Computed values

formula & symmetry & theory & remark & result \\
\hline
FePtMnNi$_{5}$ & P4/mmm & DFT-PBEsol & - & unit-cell volume (Z = 1) 91.17 Å³ \\
Sr$_{8}$MgMn$_{15}$Sb$_{16}$ & Cm & r2SCAN+rVV10 & - & unit-cell volume 2236 Å³; number of formula units Z 2 \\
Fe$_{2}$Pt$_{5}$Ni$_{2}$Si & P4/mmm & OFR2 & doubtful & unit-cell volume 133.6 Å³; number of atoms in the cell 10 \\
Ti$_{2}$V$_{4}$TaNbSi$_{8}$ & Amm2 & DFT-PBEsol & - & unit-cell volume 450.6 Å³; number of atoms in the cell 32 \\
InGeF$_{7}$ & P2$_{1}$ & DFT-r2SCAN & - & unit-cell volume 219.8 Å³; number of formula units Z 2; volume per atom 12.21 Å³ \\
GeSi3O8 & Immm & SevenNet-l3i5 (machine-learned potential) & - & unit-cell volume 201.6 Å³; number of formula units Z 2; volume per atom 8.399 Å³ \\
C15 YCo$_{2}$ & - & DFT-r2SCAN & - & unit-cell volume 369.1 Å³; number of formula units Z 8; volume per atom 15.38 Å³ \\
ZnWO4 & P2/c & r2SCAN+U+rVV10 & - & unit-cell volume 130.2 Å³; number of formula units Z 2 \\
TaNbInC & P$\bar{6}$m2 & DFT-PBEsol & - & unit-cell volume 123.1 Å³; number of formula units Z 2 \\
YPb3 & Pm-3m & RPBE & - & unit-cell volume (Z = 1) 121.5 Å³ \\
Na$_{2}$Zn$_{2}$AsSb & P4mm & SevenNet-l3i5 (machine-learned potential) & - & unit-cell volume 137.9 Å³; number of formula units Z 1 \\
rock-salt thallous iodide & - & DFT-r2SCAN & - & unit-cell volume 350.7 Å³; number of formula units Z 4; volume per atom 43.83 Å³ \\
Rb2UO4 & I4/mmm & DFT-r2SCAN & - & unit-cell volume 265.3 Å³; number of atoms in the cell 14 \\
Pb$_{2}$NiF$_{6}$ & P$\bar{3}$ & r2SCAN+rVV10 & - & unit-cell volume 118.5 Å³; number of atoms in the cell 9 \\
MgBi$_{2}$ & C2/m & DFT-r2SCAN & - & unit-cell volume (Z = 4) 349.7 Å³ \\
Y$_{3}$AlN & Pm$\bar{3}$m & DFT (LDA) & - & unit-cell volume (Z = 1) 102.9 Å³ \\